PET-OMAD-S (machine-learned potential) gives NaMoO2 (R-3m) a unit cell volume (hexagonal axes) of 122.6 Å³ and a number of formula units Z of 3.

r2SCAN predicts that the Re-Os-Pt compound Re8OsPt (P-3m1, no. 164) has a cell volume V of 584.4 Å³ and a number of atoms in the cell of 40.

r2SCAN gives Si2Se (Cmcm, no. 63) a volume of the unit cell (12 atoms) of 282.6 Å³.

r2SCAN gives TlCdAs3O6 (R3, no. 146) a unit cell volume (hexagonal axes) of 649.6 Å³ and a number of atoms in the cell of 33.

LDA gives the Sr-Ir-In compound SrIr2In2 (Fmmm, no. 69) a volume of the conventional unit cell (20 atoms) of 434.6 Å³.

r2SCAN predicts that strontium gold germanide (Sr2AuGe3) (P6/mmm, no. 191) has a conventional cell volume (12 atoms) of 300.7 Å³.

GFN1-xTB (tight binding) gives SnSiGe4C2 (Pm, no. 6) a unit cell volume of 131.8 Å³, a number of atoms in the cell of 8 and a volume per atom of 16.48 Å³.

r2SCAN predicts that GeCS4 (I-4) has a unit cell volume of 237.6 Å³, a number of atoms in the cell of 12 and a volume per atom of 19.80 Å³.

LAK predicts that LaMg2SbO6 (R3, no. 146) has a unit cell volume (hexagonal axes, Z = 3) of 368.3 Å³.

PBE gives zirconium manganese antimonide (Zr2Mn3Sb4) (P2/m, no. 10) a unit-cell volume of 385.6 Å³, a number of formula units Z of 2 and a volume per atom of 21.42 Å³.

BEEF-vdW predicts that Ag5SbS4 (Cmc21, no. 36) has a cell volume V of 917.2 Å³ and a number of formula units Z of 4.

PET-OMAD-S (machine-learned potential) gives Ca2TiGeN4 (I-4) a unit cell volume (16 atoms) of 218.7 Å³.

HSE06 gives Ca2GaTaO6 (P21/c) a cell volume V of 229.4 Å³ and a number of formula units Z of 2.

r2SCAN gives ZnCO3 (Pnma, no. 62) a volume of the conventional unit cell of 193.0 Å³, a number of atoms in the cell of 20 and a volume per atom of 9.650 Å³.

HSE06 gives the In-Cu-Sn compound InCuSn (F-43m, no. 216) a volume of the conventional unit cell of 261.3 Å³, a number of formula units Z of 4 and a volume per atom of 21.77 Å³.

PBE gives Ag2CdSn (P3m1) a unit-cell volume (4 atoms) of 86.25 Å³.